According to HSE, Ba3NbV2O9 (Cm) has a computed least direct gap of 2.33 eV.

At the r²SCAN level, Ag2Pd3Ca4 (C2/m, no. 12) shows a mean Bader basin volume (Ca) of 14.6 Å³, a mean Bader basin volume (Pd) of 30.0 Å³ and a mean Bader basin volume (Ag) of 28.6 Å³.

At the r²SCAN level, the ZnPtCoTi (100) surface (F-43m, no. 216) (top layer CoPt, then TiZn) shows a work function of 4.58 eV.

According to r²SCAN, Pd5Pt4Zn4 (I4/m) has a formation energy of -0.41 eV/atom.

At the r²SCAN level, Sc4SrO6 (Cmcm, no. 63) shows a reflectance (450 nm) of 3 %, a reflectance (550 nm) of 25 %, a reflectance (633 nm) of 54 % and a reflectance (650 nm) of 57 %.

At the r2SCAN+SOC level, holes in rock-salt SrS (Fm-3m) shows a Seebeck coefficient at 600 K (doping 1e+18 per cm³) of 666 μV/K, a Seebeck coefficient at 600 K (doping 1e+19 per cm³) of 469 μV/K, a Seebeck coefficient at 600 K (doping 1e+20 per cm³) of 279 μV/K and a Seebeck coefficient at 600 K (doping 1e+21 per cm³) of 127 μV/K.

At the r²SCAN level, Ga3FeTa2 (P6_3/mmc, no. 194) shows a unscreened plasma energy of free electrons of 2.60 eV, a lowest plasmon of 18.46 eV, a sunlight absorbed by an opaque piece of 46 %, a daylight through a 10 nm film of 24 %, a width of hyperbolic range of 0.00 eV and a mean interband ε2 from 800 to 2500 nm of 38.

At the r²SCAN level, BaSbS2F (P4/nmm, no. 129) shows an energy above hull of 96 meV/atom, a cohesive energy of 4.16 eV/atom, a density of 4.73 g/cm³ and a formation energy with spin-orbit coupling of -1.881 eV/atom.

Measurements on In2S3 (I41/amd) find a cohesive energy of 3.45 eV per atom (heats of formation). Measurements on In2S3 (β, I41/amd) find a density of 4.61 g/cm³. At the r2SCAN+rVV10 level, In2S3 (Pbam, no. 55) shows an energy above hull of 73 meV/atom, a cohesive energy of 3.60 eV/atom and a density of 4.53 g/cm³.

At the SevenNet-0 (machine-learned potential) level, WSc6O12 (R-3, no. 148) (sheared by +1.8% between the [1-100] and [0001] axes) shows a lowest optical phonon at the zone centre (negative if imaginary) of 130.8 cm⁻¹.

According to r²SCAN, Cu6Pt6Y (Immm, no. 71) has a permittivity at 633 nm (ε1) of -6.7 and a permittivity at 633 nm (ε2) of 23.

According to GGA-PBEsol, Ga3InSbAs3 (Pm, no. 6) has an elastic Debye temperature of 268.8 K.